First-principles data

Crystal  Symmetry  Case  Method  Remark  Result  expt.
P63mc ZnO(10-10) on F-43m BeS(110)  -  -  r2SCAN+rVV10  -  ideal work of separation (W_sep) 0.970 J/m^2; shortest film–substrate distance 1.53 Å; interfacial dipole shift -0.515 eV  -
NaCaBr3  R-3  -  r2SCAN+rVV10  -  electron DOS effective mass 0.34 m0; CB effective density of states at 300 K 5.1e+18 per cm³; gap to the next-higher conduction band 0.76 eV; hole effective mass mh* 2.6 m0; density-of-states mass md* for holes 2.9 m0; effective density of states for holes at T = 300 K 1.3e+20 per cm³  -
Cs₃Eu(AsO₄)₂  P2₁/m  -  DFT-r2SCAN  -  convex hull distance ΔE_hull 0.0 meV atom⁻¹; cohesion energy 4.41 eV per atom; ρ 5.05 g/cm³  -
EuRhO₃  Pnma  -  DFT-r2SCAN  -  oxygen 2p occupation number per atom 4.8; centre of gravity of the occupied O 2p states with respect to the top of the valence band -3.91 eV  -
CaMg₂PAs  P3m1  neutral Mg vacancy (VMg) (next to 1 As and 3 P), 30-atom cell  DFT-HSE06  -  computed max. energy gap near EF 1.934 eV; computed energy of the lowest unoccupied state relative to the highest occupied state 0.000 eV  -
TiTe₂/monolayer ZrSe₃ junction  -  -  r2SCAN+rVV10 with HSE06 band edges  this method failed a lab check: a barrier's change between two contacts, against spectra  Schottky barrier height for electrons 0.455 eV; Schottky barrier height for holes 0.769 eV  -
Pt(111)/PbO(100) Schottky contact  -  -  r2SCAN+rVV10 with HSE06 band edges  this method failed a lab check: a barrier's change between two metals on one substrate  Schottky barrier height for electrons 1.17 eV; Schottky barrier height for holes 1.73 eV  Pt on PbO: Schottky barrier for electrons = 0.95 eV (300 K)
wurtzite boron arsenide  P6₃mc  -  DSH  -  computed E_gap 1.84 eV  BAs (cubic, F-43m): band gap = 1.81 eV
Li₇CuSi₂  Pnma  -  DFT-r2SCAN  -  elastic tensor component C11 86.6 GPa; elastic tensor component C12 4.9 GPa; elastic tensor component C13 23.6 GPa; elastic tensor component C22 86.9 GPa; elastic tensor component C23 12.9 GPa; elastic tensor component C33 87.0 GPa  -
La2AsO2  I4/mmm  -  DFT-r2SCAN  -  average La Bader charge 2.00 e; average As Bader charge -1.31 e; average O Bader charge -1.34 e  -
CaPb₂Br₆  R3̄m  -  r2SCAN+rVV10  -  computed SOC-corrected minimum direct gap 2.47 eV  -
SmPd2Al3  P6/mmm  -  MS2  -  E_form -0.85 eV per atom  -
Y₂TiPt₄Si₃  P4̄m2  -  DFT-r2SCAN  -  E_form -1.17 eV per atom  -
K4CeY3Te8  R-3m  -  r2SCAN+rVV10  -  Ce magnetic moment 1.04 μ_B  -
LaCuTeS  P2₁/c  -  DFT-r2SCAN  -  average La Bader charge 1.82 e; average Cu Bader charge 0.25 e; average Te Bader charge -0.85 e; average S Bader charge -1.22 e  -
Cu₂InAlS₄  I4̄2m  -  HSE06+SOC  -  thermopower S (undoped, a direction, 900 K) -616 μV/K; undoped c-axis Seebeck coefficient at 900 K -602 μV/K  -